DFT (r2SCAN) run on La1 O12 Sb5 (space group R-3m), 300 K finished: lattice contribution to the thermal conductivity along a within one grain of size 100 nm = 3.9 W m⁻¹ K⁻¹, κL ∥ b (within one 100 nm grain) = 3.9 W m⁻¹ K⁻¹, κL along c in a single 100 nm grain = 2.2 W m⁻¹ K⁻¹
r2SCAN+DMFT at 600 K with a fixed double counting run on Mn1 W3 Zr2 (space group P63/mmc), double counting: fixed, bands: r2scan, kelvin: 600 finished: magnetic-ion contribution to the states at the poorer edge of the DMFT gap (0 if there is no gap or a wide band sets it) = 0.00 %
DFT (r2SCAN) run on Rh6In2Sn3B2 (space group P-62m) finished: bare Drude plasma energy = 3.62 eV, minimum Drude plasma frequency over polarization directions = 3.35 eV, lowest-energy plasmon = 14.66 eV, −ε′/ε″ (633 nm) = 0.05, αs (opaque sample) = 45 %, VLT (10 nm film) = 29 %
v2-sregTM run on TiIr (space group Pm-3m), at 4 GPa finished: calculated energy gap = 0.0 eV [experimental value: TiIr (phase not stated) at ambient pressure: band gap = 0 eV (a metal, no gap)]
r2SCAN with HSE06 band edges run on ordered MgSe0.2S0.8 (space group I4/mmm), substitutional aluminum impurity at the magnesium site (Al(Mg)), site 4e, (x, y, z) = (0, 0, 0.2), μ limit with the lowest defect E_form (remark: further charges may be stable) finished: formation energy with the Fermi level at midgap = 0.04 eV
HSE06 with spin–orbit coupling run on C2H10Li2N2O8S2 (space group C2/c), hole-type charge carriers (remark: The holes are so heavy that they may hop rather than move in bands, which the calculation assumes) finished: S (900 K, doping 1e+18 cm⁻³) = 913 μV/K, S (900 K, doping 1e+19 cm⁻³) = 715 μV/K, S (900 K, doping 1e+20 cm⁻³) = 517 μV/K, S (900 K, doping 1e+21 cm⁻³) = 318 μV/K
vdW-DF run on Bi1 Ga1 O3 (space group Pcca), (001)-oriented surface, 5.0 Å thick film finished: surface IP = 5.0 eV
hybrid DFT (HSE06) run on Y3MnAl3Si2 (space group P-62m) (remark: not the ground state; doubtful: it includes the strain energy of another functional's geometry) finished: heat of formation = -0.6 eV atom⁻¹
DFT (r2SCAN) run on Cu4 O1 (space group P63/mmc) finished: volume per atom = 11 A^3/atom
DFT (r2SCAN) run on Al4 Ge2 Ir1 Y2 (space group I4/mmm) finished: plasma frequency along the a axis = 3.7 eV, plasma energy along the c axis = 1.8 eV
DFT-PBEsol run on anatase-type TaNO, ε_biax = -0.75% in the (001) plane finished: lowest zone-center optical phonon frequency (negative if imaginary) = 101.6 1/cm, mean high-frequency relative permittivity = 7.441, mean long-wavelength refractive index = 2.728
DFT (r2SCAN) run on ScMg2Sb (space group P4/mmm) finished: DOS at the Fermi level = 0.52 per eV per atom
DFT (r2SCAN) run on In1 Nb2 Rh3 (space group P4/mmm) finished: absorption cross section per unit volume of a small sphere in water from 400 to 700 nm = 12 μm²/μm³, absorption cross section per unit volume of a small sphere in water from 700 to 1350 nm = 4.5 μm²/μm³
r2SCAN+U run on NaCo(CO3)(PO4) (space group P21) finished: number of electrons in occupied 2p states per O atom = 4.8, band center ε_2p − E_VBM of occupied O states = -2.95 eV
r2SCAN+rVV10 run on Ac3 K3 Pu1 Se8 (space group R-3m) finished: volume per atom = 35 A^3/atom
DFT-PBEsol run on Ag1 Cd1 Na1 O4 Sn1 (space group I-4) finished: Voigt–Reuss–Hill shear modulus = 10.60 GPa, E_VRH = 30.41 GPa, elastic stiffness constant C11 = 85.37 GPa, elastic stiffness constant C12 = 80.91 GPa, elastic stiffness constant C13 = 66.93 GPa, elastic stiffness constant C33 = 94.18 GPa